When HfAu5 [Cmmm] is calculated with DFT-r2SCAN, the conventional cell volume is 216.6 Å³ and the number of atoms in the cell is 12.

We ran PBE+D3(BJ) on epsilon-indium monoselenide and found that its conventional cell volume is 234.6 Å³ and its number of atoms in the cell is 8.

When HfVAl2 [I4/mmm] is calculated with PET-MAD-S 1.6 (machine-learned potential), the conventional cell volume (8 atoms) is 132.0 Å³.

We ran DFT-PBE on A15 V3Ir [Pm-3n] and found that its conventional cell volume (Z = 2) is 109.4 Å³.

We ran PET-OMat-S (machine-learned potential) on CsNaCl2 [Cmcm] and found that its conventional cell volume is 518.2 Å³, its number of formula units Z is 4 and its volume per atom is 32.39 Å³.

When In5N2PAs2 [R3m] is calculated with DFT-HSE06, the conventional cell volume (hexagonal axes) is 667.6 Å³, the number of atoms in the cell is 30 and the volume per atom is 22.25 Å³.

We ran EAM (force field) on Ag3Cu2Al3 [R3m] and found that its conventional cell volume (hexagonal axes) is 379.0 Å³ and its number of atoms in the cell is 24.

When Zr3Ta2Al [Cmmm] is calculated with DFT-HSE06, the conventional cell volume is 243.4 Å³ and the number of atoms in the cell is 12.

We ran DFT-PBEsol on BeInAlSe2S2 [C2] and found that its conventional cell volume (Z = 2) is 308.1 Å³.

We ran DFT (LDA) on 4H-Ag [P63/mmc] and found that its conventional cell volume (4 atoms) is 64.03 Å³.

We ran DFT-PBE on beta-silicon carbide and found that its conventional cell volume (8 atoms) is 83.90 Å³.

We ran DFT-PBEsol on PbLaBiZrO6 [R3] and found that its conventional cell volume (hexagonal axes, Z = 3) is 469.6 Å³.

We ran DFT-r2SCAN on NpCdPb2 [P4/mmm] and found that its conventional cell volume is 108.5 Å³ and its number of atoms in the cell is 4.

We ran rVV10 on C7H8N4Se [P2_1] and found that its conventional cell volume (Z = 2) is 412.8 Å³.

We ran DFT-r2SCAN on Y2Al3Si2 [C2/m] and found that its conventional cell volume (Z = 2) is 266.4 Å³.

When GePb2 [P-3m1] is calculated with PET-OMat-S (machine-learned potential), the conventional cell volume is 356.0 Å³ and the number of atoms in the cell is 12.

When Li6OS2 [Fm-3m] is calculated with DFT-PBE, the conventional cell volume (Z = 4) is 477.4 Å³ and the volume per atom is 13.26 Å³.

We ran DFT-PBE on Sn2CGe [R3m] and found that its conventional cell volume (hexagonal axes, 12 atoms) is 274.3 Å³.

We ran DFT-r2SCAN on CaOs4Al8 [I4/mmm] and found that its conventional cell volume (Z = 2) is 411.1 Å³.

We ran DFT-r2SCAN on AuSn7Ge16O48 [C2] and found that its conventional cell volume is 1904 Å³ and its number of atoms in the cell is 144.

When Tm4NiTl [F-43m] is calculated with DFT-r2SCAN, the conventional cell volume (Z = 16) is 2363 Å³.

We ran DFT-PBEsol on La2NAs [P4/nmm] and found that its conventional cell volume (Z = 2) is 192.4 Å³ and its volume per atom is 24.05 Å³.

When V3Cu [Cmmm] is calculated with DFT-r2SCAN, the conventional cell volume is 102.1 Å³ and the number of formula units Z is 2.

When AlGa2SbO7 [Cm] is calculated with SevenNet-0 (machine-learned potential), the conventional cell volume (Z = 2) is 272.7 Å³.

When MnAu8Cu2 [C2/m] is calculated with PET-OMat-S (machine-learned potential), the conventional cell volume is 365.6 Å³ and the number of formula units Z is 2.

We ran r²SCAN+rVV10 on Ti2VSn [P42/mmc] and found that its conventional cell volume (8 atoms) is 136.8 Å³.

When In3BN2As2 [Pmm2] is calculated with DFT-PBEsol, the conventional cell volume (8 atoms) is 140.5 Å³.

When TiNb3Al2C2 [P3m1] is calculated with PET-MAD-S 1.6 (machine-learned potential), the conventional cell volume is 114.6 Å³, the number of atoms in the cell is 8 and the volume per atom is 14.32 Å³.

We ran GFN1-xTB (tight binding) on SiGeC2 [P31m] and found that its conventional cell volume is 146.6 Å³ and its number of formula units Z is 3.

We ran optB88-vdW on KEuSiS4 [P2_1] and found that its conventional cell volume (14 atoms) is 350.8 Å³.

When MgCoSiO4 [Pnma] is calculated with r²SCAN+U, the conventional cell volume is 292.9 Å³ and the number of formula units Z is 4.

When Co2NbSi [I4/mmm] is calculated with DFT-r2SCAN, the conventional cell volume (16 atoms) is 202.7 Å³ and the volume per atom is 12.67 Å³.